Calculations on Ca4TeSeF4 (Cmmm) (+3% biaxial strain in the (001) plane, other dimensions held) with PET-OMAD-S (machine-learned potential) yield a wavenumber of the lowest-lying optical phonon at the Brillouin zone centre (negative if imaginary) of -55.99 cm⁻¹.